Calculated properties

crystal	symmetry	functional	remark	result
cubic Al₄CdZnO₈	F4̄3m	MACE-MPA-0 (machine-learned potential)	-	volume of the conventional unit cell (56 atoms) 575.2 Å³; volume per atom 10.27 Å³
rhombohedral MoMnSc₂O₆	R3	DFT-PBEsol	doubtful	volume of the conventional unit cell (hexagonal axes) 337.3 Å³; number of formula units Z 3; volume per atom 11.24 Å³
half-Heusler PdGdSb	-	DFT-HSE06	-	volume of the conventional unit cell 289.4 Å³; number of atoms in the cell 12
orthorhombic Mg₄As₂N	Fmmm	DFT-PBEsol	-	volume of the conventional unit cell 469.7 Å³; number of formula units Z 4